First-principles data

r²SCAN run on La6Pd13Cd4 (Im-3m) finished: C11 = 129 GPa, C12 = 82.3 GPa, C44 = 45.2 GPa
r²SCAN+rVV10 run on Ca(H2SO4)2(HSO4)2 (P-1) finished: C45 = 2.8 GPa, C46 = 3.4 GPa, C56 = -4.1 GPa
r²SCAN run on Nb4FeSi (P4/mcc) finished: C11 = 305 GPa, C12 = 126 GPa, C13 = 121 GPa, C33 = 338 GPa, C44 = 96.8 GPa, C66 = 106 GPa
r²SCAN run on ordered Mg0.75Zn0.25Rh (R-3m) finished: C11 = 246 GPa, C12 = 96.8 GPa, C13 = 84.2 GPa, C33 = 259 GPa, C44 = 61.6 GPa, C14 = -16.8 GPa
r²SCAN+rVV10 run on BaAu2SnS4 (C222_1) finished: C11 = 89.4 GPa, C12 = 34.5 GPa, C13 = 36.4 GPa, C22 = 46.2 GPa, C23 = 22.5 GPa, C33 = 46.5 GPa
r²SCAN run on TiTa2Mo3 (P4/mmm) finished: C11 = 319 GPa, C12 = 160 GPa, C13 = 172 GPa, C33 = 297 GPa, C44 = 28.6 GPa, C66 = 40.2 GPa
r²SCAN run on ordered CoSn0.5Ge0.5 (P2_1/c) finished: C44 = 106 GPa, C55 = 108 GPa, C66 = 58.8 GPa, C15 = 1.3 GPa, C25 = 3.1 GPa, C35 = -0.9 GPa
r²SCAN+U run on BaZnMoF7 (P2_1/c) finished: C11 = 77.1 GPa, C12 = 48.7 GPa, C13 = 42.2 GPa, C22 = 86.6 GPa, C23 = 40.0 GPa, C33 = 106 GPa
r²SCAN run on Y2Ni4IrGe3 (P-4m2) finished: C11 = 199 GPa, C12 = 95.3 GPa, C13 = 137 GPa, C33 = 201 GPa, C44 = 50.6 GPa, C66 = 43.8 GPa
r²SCAN run on InF2 (C2/m) finished: C44 = 37.2 GPa, C55 = 15.5 GPa, C66 = 16.3 GPa, C15 = -11.3 GPa, C25 = -6.7 GPa, C35 = -2.5 GPa
r²SCAN run on PbUSiO6·H2O (P2_1/c) finished: C44 = 40.6 GPa, C55 = 22.9 GPa, C66 = 26.2 GPa, C15 = -2.7 GPa, C25 = 0.4 GPa, C35 = -8.9 GPa
r²SCAN+rVV10 run on C5H15NO6P2 (P-1) finished: C44 = 7.1 GPa, C55 = 5.9 GPa, C66 = 6.3 GPa, C14 = 3.0 GPa, C15 = -0.6 GPa, C16 = 1.0 GPa
r²SCAN run on ordered Cs0.5RbK0.5TeO3 (P321) finished: C11 = 43.3 GPa, C12 = 20.8 GPa, C13 = 13.9 GPa, C33 = 31.2 GPa, C44 = 8.9 GPa, C14 = 2.6 GPa
r²SCAN+rVV10 run on C7H12N6 (P-1) finished: C24 = 1.8 GPa, C25 = 0.1 GPa, C26 = -1.5 GPa, C34 = 16.2 GPa, C35 = -8.8 GPa, C36 = -4.4 GPa
r²SCAN run on Y12Fe6Sn (Im-3) finished: C11 = 84.6 GPa, C12 = 40.1 GPa, C44 = 29.9 GPa
r²SCAN+rVV10 and r²SCAN run on BaAgAuGeSe4 (C2) finished: C44 = 11.5 GPa, C55 = 13.7 GPa, C66 = 11.2 GPa, C15 = -15.2 GPa, C25 = -0.4 GPa, C35 = -11.0 GPa
r²SCAN run on ScPd9Bi2 (P4/mmm) finished: C11 = 205 GPa, C12 = 118 GPa, C13 = 121 GPa, C33 = 196 GPa, C44 = 57.6 GPa, C66 = 53.9 GPa
r²SCAN run on Lu2Si2O7 (lutetium pyrosilicate) (P4_32_12) finished: C11 = 319 GPa, C12 = 104 GPa, C13 = 85.6 GPa, C33 = 347 GPa, C44 = 58.6 GPa, C66 = 76.6 GPa
r²SCAN+rVV10 run on Sc2Se3 (scandium(III) selenide) (P2_1/m) finished: C46 = 7.4 GPa
r²SCAN run on CoNiZn4 (Cmmm) finished: C11 = 242 GPa, C12 = 89.6 GPa, C13 = 94.4 GPa, C22 = 189 GPa, C33 = 147 GPa
r²SCAN+U run on double perovskite barium manganese tungstate finished: C11 = 208 GPa, C12 = 98.4 GPa, C44 = 79.1 GPa
r²SCAN+rVV10 run on KTbGeS4 (P21) finished: C46 = 0.4 GPa
r²SCAN+rVV10 run on Hg3TeSe2 (Cc) finished: C11 = 71.1 GPa, C12 = 40.3 GPa, C13 = 36.0 GPa, C22 = 70.3 GPa, C23 = 36.4 GPa, C33 = 75.0 GPa
r²SCAN run on Bi2MgRuO6 (P2_1/c) finished: C46 = -0.1 GPa
r²SCAN run on SrAuZn2Al (Imm2) finished: C11 = 99.6 GPa, C12 = 35.6 GPa, C13 = 64.3 GPa, C22 = 103 GPa, C23 = 54.9 GPa, C33 = 96.1 GPa
r²SCAN run on Sr5Si6 (Cmmm) finished: C44 = 33.0 GPa, C55 = 48.2 GPa, C66 = 29.9 GPa
r²SCAN run on Ta6FeGa2 (P-62m) finished: C11 = 338 GPa, C12 = 123 GPa, C13 = 155 GPa, C33 = 291 GPa, C44 = 118 GPa
r²SCAN run on SmPt3B (P4mm) finished: C11 = 270 GPa, C12 = 162 GPa, C13 = 147 GPa, C33 = 267 GPa, C44 = 54.0 GPa, C66 = 120 GPa
r²SCAN+rVV10 run on Cs2Se2O5 (Cm) finished: C44 = 12.9 GPa, C55 = 13.2 GPa, C66 = 11.0 GPa, C15 = -2.0 GPa, C25 = 0.5 GPa, C35 = -4.7 GPa
r²SCAN run on La5Mg2Ru3 (I2_13) finished: C11 = 87.9 GPa
r²SCAN run on Nb2MoB6 (P6/mmm) finished: C11 = 615 GPa, C12 = 112 GPa, C13 = 212 GPa, C44 = 206 GPa
r²SCAN run on K2Li14Zr3O14 (Immm) finished: C44 = 48.5 GPa, C55 = 68.5 GPa, C66 = 39.6 GPa